1. Co3Ni2Pt (P-62m): r2SCAN unit-cell volume (6 atoms) 69.06 Å³